- Ca4 Se5 Sr2 Te1 (space group C2, monoclinic): HSE06 hybrid DFT lattice constant a 7.514 Å, lattice constant b 13.00 Å, lattice constant c 7.508 Å, density 4.123 g/cm³, mean distance to the nearest neighbour 3.010 Å, β of the conventional cell 109.6 °
- TiTaC2 (space group I41/amd): r2SCAN meta-GGA lattice constant a 4.400 Å, lattice constant c 8.799 Å
- Hf6 In2 Ru1 (space group P$\bar{6}$2m, hexagonal): r2SCAN meta-GGA lattice constant a 8.105 Å, lattice constant c 3.356 Å
- Ca5 Mg1 Se6 (space group P$\bar{6}$2m, hexagonal): HSE06 hybrid DFT lattice constant a 8.541 Å, lattice constant c 5.853 Å, density 3.137 g/cm³, mean distance to the nearest neighbour 2.787 Å
- Ag1 O5 Te2 (space group C2/c, monoclinic), ε$_{biax}$ = +1.6% in the (001) plane: r2SCAN+D3(BJ) lattice constant a 12.75 Å, lattice constant b 5.417 Å, lattice constant c 7.717 Å, density 6.066 g/cm³, mean distance to the nearest neighbour 1.919 Å, longest distance from O to its first shell of neighbours 2.181 Å
- Hg2 Mg3 S4 Se1 (space group I$\bar{4}$m2, tetragonal): HSE06 hybrid DFT lattice constant a 4.135 Å, lattice constant c 28.82 Å, density 4.593 g/cm³, mean distance to the nearest neighbour 2.490 Å
- indium vanadate-V, Na$_{In}$ defect, sublattice concentration 1/4: r2SCAN meta-GGA lattice constant a 4.729 Å, lattice constant b 5.674 Å, lattice constant c 5.115 Å, mean distance from the doped site to its 6 nearest neighbours 2.464 Å, change in volume per atom 4.040 %
- Ti3Se4 (space group P63/m): DFT (PBEsol) lattice constant a 9.798 Å, lattice constant c 3.499 Å, density 5.247 g/cm³, mean distance to the nearest neighbour 2.532 Å
- Pd2Al (space group Pnma): optB86b-vdW lattice constant a 5.435 Å, lattice constant b 4.073 Å, lattice constant c 7.819 Å
- Mn5 Ru1 (space group Amm2, orthorhombic): r2SCAN meta-GGA lattice constant a 4.012 Å, lattice constant b 2.534 Å, lattice constant c 12.97 Å, density 9.465 g/cm³, mean distance to the nearest neighbour 2.441 Å
- Mo2 S8 Ta1 Zr1 (space group Pmm2, orthorhombic), Bi$_{Mo}$ defect (site 1 of 2), sublattice concentration 1/4: r2SCAN+D3(BJ) lattice constant a 3.428 Å, lattice constant b 12.21 Å, lattice constant c 5.826 Å, mean distance from the doped site to its 6 nearest neighbours 2.686 Å, change in volume per atom 5.184 %